DFT results

Q: What does r²SCAN+rVV10 give for Sr8P5I (space group I-4)?
A: The nearest neighbours (Sr–P) is 2.99 Å and the nearest neighbours (Sr–I) is 3.30 Å.

Task: estimate the r²SCAN+rVV10 result for AuICl2 (space group Pnma).
Answer: nearest neighbours (Au–Cl) 2.30 Å and nearest neighbours (Au–I) 2.67 Å

Q: What does r²SCAN+rVV10 give for Cs2Sn(NH2)6 (space group P-3)?
A: The nearest neighbours (N–H) is 1.02 Å, the nearest neighbours (Sn–N) is 2.19 Å and the nearest neighbours (Cs–N) is 3.14 Å.

Task: estimate the r²SCAN+rVV10 result for C4H12F3FeN2O4S (space group P-1).
Answer: nearest neighbours (N–H) 1.03 Å, nearest neighbours (H–C) 1.08 Å, nearest neighbours (O–S) 1.46 Å, nearest neighbours (H–F) 1.86 Å and nearest neighbours (Fe–F) 1.89 Å

Task: estimate the r²SCAN+rVV10 result for C13H11CuN3O5S (space group P1).
Answer: nearest neighbours (C–H) 1.08 Å, nearest neighbours (O–N) 1.23 Å, nearest neighbours (C–O) 1.24 Å, nearest neighbours (C–N) 1.33 Å, nearest neighbours (C–C) 1.38 Å and nearest neighbours (O–S) 1.53 Å

Q: What does r²SCAN+rVV10 give for La2AuAlSe5 (space group Cmc21)?
A: The nearest neighbours (Al–Se) is 2.42 Å, the nearest neighbours (Au–Se) is 2.48 Å and the nearest neighbours (La–Se) is 3.03 Å.

Task: estimate the DFT-r2SCAN result for NbRuRhSn (space group I-4m2).
Answer: nearest neighbours (Nb–Rh) 2.79 Å, nearest neighbours (Nb–Ru) 2.79 Å and nearest neighbours (Ru–Sn) 2.79 Å

Task: estimate the DFT-r2SCAN result for LaScGe3 (space group P63/mmc).
Answer: nearest neighbours (Ge–Ge) 2.51 Å, nearest neighbours (Sc–Ge) 2.74 Å and nearest neighbours (La–Ge) 3.24 Å

Task: estimate the DFT-r2SCAN result for InAs3O9 (space group Cc).
Answer: nearest neighbours (As–O) 1.63 Å and nearest neighbours (In–O) 2.12 Å

Q: What does DFT-r2SCAN give for Cs2Ba2(CO3)3 (space group I213)?
A: The nearest neighbours (C–O) is 1.29 Å, the nearest neighbours (Ba–O) is 2.74 Å and the nearest neighbours (Cs–O) is 3.08 Å.

Task: estimate the DFT-r2SCAN result for Ni4Sb (space group Imma).
Answer: nearest neighbours (Ni–Ni) 2.35 Å and nearest neighbours (Ni–Sb) 2.56 Å

Task: estimate the DFT-r2SCAN result for Hf3GeO8 (space group P-43m).
Answer: nearest neighbours (Ge–O) 1.78 Å and nearest neighbours (Hf–O) 2.08 Å

Q: What does DFT-r2SCAN give for La5Pd2Ge2 (space group Cmce)?
A: The nearest neighbours (Ge–Ge) is 2.88 Å and the nearest neighbours (La–Pd) is 3.07 Å.

Task: estimate the r²SCAN+U result for Mn3O2(BO3) (space group Pbam).
Answer: nearest neighbours (B–O) 1.38 Å and nearest neighbours (Mn–O) 1.96 Å

Task: estimate the DFT-r2SCAN result for W4MoCr (space group P4/mmm).
Answer: nearest neighbours (W–Cr) 2.66 Å and nearest neighbours (W–Mo) 2.72 Å

Q: What does r²SCAN+rVV10 give for RuSe2 (space group C2/m)?
A: The nearest neighbours (Ru–Se) is 2.35 Å.